DFT results

AgCr₂Se₄ (Fd3̄m), at a temperature of 300 K / r2SCAN / median free path (heat carriers): 91 nm / median speed (heat carriers): 1.8 km/s / median lifetime (heat carriers): 30 ps
Mg2ZnF6 (Pnnm), at 300 K / r2SCAN / median free path (heat carriers): 29 nm / median speed (heat carriers): 2.8 km/s / median lifetime (heat carriers): 8.1 ps
Sr2SmSbO6 (P21/c), at 600 K / r2SCAN / median free path (heat carriers): 11 nm / median speed (heat carriers): 2.9 km/s / median lifetime (heat carriers): 3.5 ps
CoGaRhO₄ (P4₁22), at a temperature of 600 K / r2SCAN+U / median free path (heat carriers): 87 nm / median speed (heat carriers): 3.5 km/s / median lifetime (heat carriers): 22 ps
Co(VO)₂(PO₄)₂ (P2₁/c), at a temperature of 300 K / r2SCAN+U / median free path (heat carriers): 29 nm / median speed (heat carriers): 3.6 km/s / median lifetime (heat carriers): 6.5 ps
dysprosium orthochromite (Pnma), at a temperature of 300 K / r2SCAN+U / median free path (heat carriers): 94 nm / median speed (heat carriers): 3.2 km/s / median lifetime (heat carriers): 26 ps
Gd2Si2O7 (P-1), at 600 K / r2SCAN / median free path (heat carriers): 3.4 nm / median speed (heat carriers): 2.0 km/s / median lifetime (heat carriers): 1.6 ps
ordered Hg₀.₂Cd₀.₈S (R3m), at a temperature of 300 K / r2SCAN+rVV10 / median free path (heat carriers): 11 nm / median speed (heat carriers): 1.4 km/s / median lifetime (heat carriers): 8.5 ps
ordered Ga₀.₂₅Al₀.₇₅N (P4̄3m), at a temperature of 600 K / r2SCAN / median free path (heat carriers): 73 nm / median speed (heat carriers): 5.2 km/s / median lifetime (heat carriers): 14 ps
Mn₂CrO₄ (C2/c), at a temperature of 300 K / r2SCAN+U / median free path (heat carriers): 92 nm / median speed (heat carriers): 3.5 km/s / median lifetime (heat carriers): 22 ps
CrW₃S₈ (P6̄m2), at a temperature of 600 K / r2SCAN+rVV10 / median free path (heat carriers): 160 nm / median speed (heat carriers): 2.9 km/s / median lifetime (heat carriers): 31 ps
CaSnS₂F (P4/nmm), at a temperature of 600 K / r2SCAN+rVV10 / median free path (heat carriers): 4.8 nm / median speed (heat carriers): 2.6 km/s / median lifetime (heat carriers): 1.6 ps
ZnPSeS₂ (C2/m), at a temperature of 300 K / r2SCAN+rVV10 / median free path (heat carriers): 25 nm / median speed (heat carriers): 2.5 km/s / median lifetime (heat carriers): 8.8 ps
SnP₂S₆ (R3), at a temperature of 300 K / r2SCAN+rVV10 / median free path (heat carriers): 76 nm / median speed (heat carriers): 2.8 km/s / median lifetime (heat carriers): 23 ps
zinc dioxide (Pa3̄), at a temperature of 300 K / r2SCAN / median free path (heat carriers): 49 nm / median speed (heat carriers): 3.4 km/s / median lifetime (heat carriers): 17 ps
pyrite-type SiN₂, at a temperature of 300 K / r2SCAN / median free path (heat carriers): 180 nm / median speed (heat carriers): 8.6 km/s / median lifetime (heat carriers): 19 ps
CuMg₁₄AlO₁₆ (Pmmm), at a temperature of 600 K / r2SCAN / median free path (heat carriers): 15 nm / median speed (heat carriers): 5.2 km/s / median lifetime (heat carriers): 3.2 ps
InGa4Sb5 (R3m), at 300 K / r2SCAN+rVV10 / median free path (heat carriers): 160 nm / median speed (heat carriers): 2.1 km/s / median lifetime (heat carriers): 84 ps
ScNbIr₂Bi₂ (Pmn2₁), at a temperature of 300 K / r2SCAN / median free path (heat carriers): 72 nm / median speed (heat carriers): 2.1 km/s / median lifetime (heat carriers): 34 ps
Sr2ScTaO6 (P21/c), at 300 K / r2SCAN / median free path (heat carriers): 18 nm / median speed (heat carriers): 2.9 km/s / median lifetime (heat carriers): 5.6 ps
aluminogermanate sodalite Li₄Al₃Ge₃O₁₂Cl, at a temperature of 600 K / r2SCAN / median free path (heat carriers): 33 nm / median speed (heat carriers): 2.9 km/s / median lifetime (heat carriers): 11 ps
Cu₂MnGeS₄ (I4̄2m), at a temperature of 300 K / r2SCAN / median free path (heat carriers): 120 nm / median speed (heat carriers): 2.5 km/s / median lifetime (heat carriers): 44 ps
V₄Co₅Sb₅ (I4̄), at a temperature of 300 K / r2SCAN / median free path (heat carriers): 120 nm / median speed (heat carriers): 2.9 km/s / median lifetime (heat carriers): 35 ps
ZnPdGaO₄ (C2/m), at a temperature of 300 K / r2SCAN / median free path (heat carriers): 51 nm / median speed (heat carriers): 3.3 km/s / median lifetime (heat carriers): 14 ps
CaCoP2O7 (P-1), at 300 K / r2SCAN+U / median free path (heat carriers): 4.7 nm / median speed (heat carriers): 2.8 km/s / median lifetime (heat carriers): 1.6 ps
VSb(PO₄)₂ (P2₁/m), at a temperature of 300 K / r2SCAN+U / median free path (heat carriers): 23 nm / median speed (heat carriers): 2.7 km/s / median lifetime (heat carriers): 8.4 ps
ordered CuGaSe₁.₅S₀.₅ (C2), at a temperature of 600 K / r2SCAN / median free path (heat carriers): 75 nm / median speed (heat carriers): 2.5 km/s / median lifetime (heat carriers): 25 ps
diantimony triselenide (P2₁/c), at a temperature of 300 K / r2SCAN+rVV10 / median free path (heat carriers): 20 nm / median speed (heat carriers): 1.4 km/s / median lifetime (heat carriers): 14 ps
oP10-chromium tetraboride, at a temperature of 300 K / r2SCAN / median free path (heat carriers): 120 nm / median speed (heat carriers): 7.0 km/s / median lifetime (heat carriers): 16 ps
AgBiO₂ (P2₁/m), at a temperature of 600 K / r2SCAN+rVV10 / median free path (heat carriers): 9.0 nm / median speed (heat carriers): 1.8 km/s / median lifetime (heat carriers): 5.6 ps
calcium thioaluminate (Cccm), at a temperature of 600 K / r2SCAN / median free path (heat carriers): 3.7 nm / median speed (heat carriers): 3.0 km/s / median lifetime (heat carriers): 1.3 ps
PbMgF₆ (R3̄), at a temperature of 600 K / r2SCAN / median free path (heat carriers): 9.1 nm / median speed (heat carriers): 2.5 km/s / median lifetime (heat carriers): 3.6 ps